Computed values

compound & space group & theory & remark & result \\
\hline
AlSi$_{3}$ & I-42d & DFT (r2SCAN) & - & atomic volume 21.7 Å³ per atom \\
F-43m CdSe(110) on I-42d ZnSnSb2(110) & - & r2SCAN+rVV10 with HSE06 band edges & not checked against measurements & E$_{v}$(CdSe) - E$_{v}$(ZnSnSb$_{2}$) -1.36 eV; E$_{c}$(CdSe) - E$_{c}$(ZnSnSb$_{2}$) -0.33 eV \\
MnPd$_{4}$Pt & Cmmm & DFT (r2SCAN) & - & reflectivity for light of wavelength 450 nm 62 %; reflectivity for light of wavelength 550 nm 60 %; reflectivity for light of wavelength 633 nm 66 %; reflectivity for light of wavelength 650 nm 66 % \\
La$_{3}$Ru$_{2}$In$_{3}$ & C2/m & DFT (r2SCAN) & - & elastic stiffness C44 35.7 GPa; elastic stiffness C55 16.3 GPa; elastic stiffness C66 47.0 GPa; elastic stiffness C15 2.6 GPa; elastic stiffness C25 -3.6 GPa; elastic stiffness C35 0.3 GPa \\